Calculated properties

We ran r²SCAN on NbRhP [#62] and found that its ΔH_f is -0.97 eV atom⁻¹.
When Cs4Au2O [#12] is calculated with r²SCAN, the electric field gradient V_zz at O is -0.35 ×10²¹ V/m², the asymmetry parameter of the electric field gradient at O is 0.13, the O NQCC (absolute value) is 0.217 MHz and the max. NQR freq. (O) is 0.065 MHz.